Computed values

BiY₄P₂ (Cmcm, no. 63) by r2SCAN+rVV10 -> log-log slope of magnetic moment versus volume -4.68, hydrostatic bulk modulus 74.8 GPa
Sc2Ru3Zn (R-3m) by r2SCAN -> Im ε_inter at ħω = 3 eV 16, Im ε_inter at ħω = 5 eV 6.9
Ga₃CuV₄ (P4̄m2, no. 115), double counting: fixed, bands: pbesol, kelvin: 600 by PBEsol+DMFT at 600 K with a fixed double counting, paramagnetic -> E_g (DMFT, paramagnetic) 0.0 eV, ratio of the DMFT effective mass to the band mass 1.51, γ_DMFT per f.u. 29.7 mJ/(mol K²), largest PM-state long-lived site magnetic moment along one axis calculated with DMFT 0.46 μ_B, largest instantaneous local magnetic moment along one axis from DMFT 1.95 μ_B
InY₃O₆ (R3̄, no. 148) by r2SCAN -> per cent change in a-axis length for a unit-cell volume change of 1 per cent 0.30, linear strain along c (%) per 1% increase in volume 0.40
C6H6N4S2 (P21/c) by r2SCAN+rVV10 -> nearest-neighbour H–N distance 1.01 angstrom, nearest-neighbour C–H distance 1.08 angstrom, nearest-neighbour C–N distance 1.31 angstrom, shortest C–C bond length 1.37 angstrom, nearest-neighbour C–S distance 1.72 angstrom
amorphous Al62Mg20Ti18 oxide by r2SCAN (remark: a learned potential made the glass) -> ε(0) 10.9
R-3m PtCoO2(0001) on Pnma SrCaGe(001) by r2SCAN+rVV10 (remark: this method failed a lab check: work of separation) -> W_sep 3.89 J m-2
ZnSnS₂, freestanding sheet by HSE12 (remark: doubtful) -> valence band maximum below the vacuum level 6.55 eV